First-principles data

SrNiGaGe2 [I4mm] | BLYP | volume of the unit cell (Z = 2): 211.1 Å³
gallium sesquitelluride [Cc] | OFR2 | unit cell volume: 612.3 Å³ | number of atoms in the cell: 20